Simulation summary

intermetallic IrBe2 (I4/mmm, no. 139), start: r²SCAN
functional: G0W0 from r2SCAN
τ_e at 2 eV (G₀W₀): 8.1 fs
λ_IMFP of electrons at an energy of 2 eV (G0W0): 4.1 nm
G0W0 hole lifetime at 2 eV: 10.5 fs
hole IMFP at 2 eV (G0W0): 4.7 nm
λ_IMFP of electrons at an energy of 5 eV (G0W0): 2.2 nm

Ta2Nb5Mo (I4/mmm)
functional: DFT-r2SCAN
N(E_F) with SOC: 1.23 per eV per atom